Simulation summary

TaOs [P4/mmm] was studied in r2SCAN, where its unit cell volume equals 31.98 Å³ and its number of atoms in the cell equals 2.

Within PBEsol, LaPtP [P6<sub>3</sub>/mmc] is found to have a unit cell volume of 123.4 Å³ and a number of formula units Z of 2.

Within PET-OMat-S (machine-learned potential), Ti<sub>2</sub>AgAl<sub>3</sub> [P3m1] is found to have a conventional cell volume of 101.9 Å³ and a number of atoms in the cell of 6.

Ni<sub>2</sub>Cu<sub>5</sub> [C2/m] was studied in PBE, where its unit cell volume (14 atoms) equals 163.1 Å³ and its volume per atom equals 11.65 Å³.

Within r2SCAN+U, Sr2CuF6 [Cmce] is found to have a volume of the conventional unit cell (36 atoms) of 536.0 Å³.

Within r2SCAN+rVV10, PbHgBr4 [C2/m] is found to have a volume of the unit cell (Z = 2) of 387.7 Å³.

U<sub>2</sub>(PO<sub>4</sub>)<sub>3</sub> [Cc] was studied in r2SCAN+U, where its volume of the conventional unit cell (68 atoms) equals 1182 Å³.

Hg<sub>6</sub>S<sub>2</sub>SeTe<sub>3</sub> [P3m1] was studied in PET-OMat-S (machine-learned potential), where its unit cell volume equals 390.4 Å³ and its number of atoms in the cell equals 12.

Y<sub>4</sub>Bi<sub>2</sub>AsP [P2/m] was studied in r2SCAN+rVV10, where its conventional cell volume (8 atoms) equals 216.6 Å³.

HfTiO4 [I41/a] was studied in WC, where its cell volume equals 252.1 Å³, its number of atoms in the cell equals 24 and its volume per atom equals 10.51 Å³.

TiTaPtAl<sub>5</sub> [Pmm2] was studied in r2SCAN+rVV10, where its cell volume V equals 123.8 Å³ and its number of atoms in the cell equals 8.

MoPt [Pm-3m] was studied in r2SCAN, where its volume of the unit cell (2 atoms) equals 31.56 Å³ and its volume per atom equals 15.78 Å³.

Within r2SCAN, LiTi<sub>4</sub>N<sub>5</sub> [I4/m] is found to have a conventional cell volume (Z = 2) of 184.6 Å³.

Within PBE+D3(BJ), Sb<sub>4</sub>S<sub>3</sub>Te<sub>3</sub> [R3m] is found to have a unit cell volume (hexagonal axes) of 816.1 Å³ and a number of formula units Z of 3.

Within r2SCAN, BaPbZr2O6 [Cm] is found to have a unit-cell volume of 295.9 Å³ and a number of formula units Z of 2.

ordered W<sub>0.5</sub>Mo<sub>0.5</sub>N [Imm2] was studied in PBE, where its unit cell volume (8 atoms) equals 82.33 Å³.

Within PBEsol, MoNi<sub>2</sub>Al [Fm-3m] is found to have a volume of the unit cell (Z = 4) of 199.4 Å³.

Within r2SCAN+rVV10, Zr<sub>2</sub>Co [I4/mcm] is found to have a conventional cell volume of 218.3 Å³ and a number of formula units Z of 4.

Ca<sub>2</sub>WPN<sub>5</sub> [Ima2] was studied in r2SCAN, where its unit cell volume (36 atoms) equals 429.5 Å³.

Within HSE06, Ge2SeTe [Cm] is found to have a volume of the unit cell of 203.2 Å³, a number of atoms in the cell of 8 and a volume per atom of 25.40 Å³.

Mg<sub>4</sub>S<sub>2</sub>I<sub>3</sub>Br [Cm] was studied in PBEsol+D3, where its conventional cell volume equals 498.7 Å³, its number of atoms in the cell equals 20 and its volume per atom equals 24.93 Å³.

SrPtH<sub>4</sub> [Immm] was studied in OFR2, where its volume of the unit cell equals 143.4 Å³, its number of atoms in the cell equals 12 and its volume per atom equals 11.95 Å³.

Within r2SCAN, NaSnAs [P63mc] is found to have a volume of the conventional unit cell of 166.3 Å³ and a number of formula units Z of 2.

Within r2SCAN+rVV10, cadmium germanium diarsenide [P-4m2] is found to have a volume of the conventional unit cell of 100.2 Å³ and a number of formula units Z of 1.

Ru<sub>2</sub>AlP [P4/mmm] was studied in PBEsol, where its cell volume (Z = 1) equals 50.45 Å³ and its volume per atom equals 12.61 Å³.

Ag<sub>2</sub>MgSiSe<sub>3</sub>S [Cm] was studied in r2SCAN, where its cell volume equals 387.0 Å³ and its number of formula units Z equals 2.

HfMoSi [P-62m] was studied in BEEF-vdW, where its conventional cell volume (Z = 3) equals 149.3 Å³.

Within r2SCAN, triberyllium diphosphide [I4<sub>1</sub>/acd] is found to have a cell volume V of 2114 Å³ and a number of formula units Z of 32.

CoAg<sub>3</sub> [Cmmm] was studied in PBEsol, where its cell volume equals 122.6 Å³ and its number of atoms in the cell equals 8.

Within PET-OMAD-S (machine-learned potential), Li4C2PN3 [Amm2] is found to have a volume of the conventional unit cell of 287.1 Å³ and a number of formula units Z of 2.

Ba2SrTi3O9 [P-3m1] was studied in SevenNet-0 (machine-learned potential), where its unit cell volume (15 atoms) equals 192.8 Å³ and its volume per atom equals 12.85 Å³.

Al<sub>5</sub>InAs<sub>6</sub> [P31m] was studied in r2SCAN, where its conventional cell volume equals 284.4 Å³ and its number of atoms in the cell equals 12.